Simulation summary

Bi2S3 (space group R-3m), sheet, 3 layers by r2SCAN+D3(BJ) => cleavage energy 0.31 J/m²
BiSbS2I2 (space group Pmn2_1, #31), freestanding sheet, 2-layer-thick film by PBE+D3(BJ) => cleavage energy 0.46 J/m²
MoSeTe (space group P-3m1), sheet, 2 layers by PBE+D3(BJ) => cleavage energy 0.64 J/m²
Pt2SSeTe2 (space group P3m1, #156), freestanding sheet, thickness 1 layer by PBE+D3(BJ) => cleavage energy 0.85 J/m²
InSb3Te6 (space group Cm, #8), freestanding sheet, thickness 1 layer by PBE+D3(BJ) => cleavage energy 0.47 J/m²
lead selenite (space group P2_1/m, #11), freestanding sheet, thickness 1 layer by DFT (LDA) => cleavage energy 0.87 J/m²
ordered W0.5Mo0.5O3 (space group Pmc2_1, #26), freestanding sheet, 2-layer-thick film by DFT (LDA) (remark: doubtful: it includes the strain energy of another functional's geometry) => cleavage energy 0.31 J/m²
1T-platinum diselenide (space group P-3m1, #164), freestanding sheet, 3-layer-thick film by PBE+D3(BJ) => cleavage energy 0.74 J/m²
indium monotelluride (space group R3m, #160), freestanding sheet, 2-layer-thick film by r2SCAN+D3(BJ) => cleavage energy 0.24 J/m²
SbAsP2 (space group P1, #1), freestanding sheet, 3-layer-thick film by PBE+D3(BJ) => cleavage energy 0.72 J/m²
HfNbSe4 (space group P2/m, #10), freestanding sheet, 2-layer-thick film by PBE+D3(BJ) => cleavage energy 0.56 J/m²
tungsten sulfoselenide (space group C2/m, #12), freestanding sheet, 2-layer-thick film by rev-vdW-DF2 => cleavage energy 0.38 J/m²
ordered Cd0.5Hg0.5Cl2 (space group C2/m, #12), freestanding sheet, 2-layer-thick film by PBE+D3(BJ) => cleavage energy 0.20 J/m²
tin dioxide (space group P6_3mc, #186), freestanding sheet, 3-layer-thick film by PET-MAD-S 1.6+D3(BJ) (machine-learned potential) => cleavage energy 0.36 J/m²
SbScSe2Te (space group R3m, #160), freestanding sheet, 3-layer-thick film by PBE+D3(BJ) => cleavage energy 0.59 J/m²
SnGeSb4Se8 (space group Cm), sheet, 1 layer by PET-OMat-S+D3(BJ) (machine-learned potential) => cleavage energy 0.43 J/m²